With r²SCAN with spin–orbit coupling, we obtain for mobile electrons in SC16 copper(I) chloride (remark: The undoped crystal's own electrons and holes change the coefficient by 10 μV/K or more up to 10¹⁸ per cm³ at 900 K, and the second set's often at heavier doping and lower temperature too. Those values hang on the gap, and on giving electrons and holes the same relaxation time. r2SCAN usually makes a gap too narrow. HSE06 gives these bands a gap of 2.13 eV) a maximum S²σ/τ at 300 K of 2.1 ×10¹⁰ W/(m K² s), a maximum S²σ/τ at 600 K of 5.9 ×10¹⁰ W/(m K² s) and a maximum S²σ/τ at 900 K of 11 ×10¹⁰ W/(m K² s).
With DFT-r2SCAN, we obtain for KBa2ReO6 in P21/c a m*_DOS (electrons) of 1.8 m_0, a conduction band effective density of states Nc at 300 K of 6e+19 cm^-3, an energy distance from the lowest conduction band to the next of 0.00 eV, a valence-band hole effective mass of 7.4 m_0, a hole DOS mass mdh of 12 m_0 and a 300 K effective density of valence-band states NV of 1.1e+21 cm^-3.
With DFT-r2SCAN, we obtain for Pd5AuSi in P4/mmm a Drude plasma frequency of 5.66 eV, a r.m.s. Fermi speed of 7.76 ×10⁵ m/s, a ρ0λ product of 12.4 ×10⁻¹⁶ Ω m², an ωp,min of 4.70 eV, a maximum plasma energy ħω_p of 6.09 eV and a product of resistivity and electron mean free path along the most favourable axis of 10.9 ×10⁻¹⁶ Ω m².
Calculations on HgZr4(PO4)6 in R-3 with DFT-r2SCAN yield an energy above hull (E_hull) of 0.0 meV/atom, a cohesive energy per atom of 6.01 eV atom⁻¹, a mass density of 3.67 g/cm^3 and a spin-orbit-corrected formation energy per atom of -2.812 eV atom⁻¹.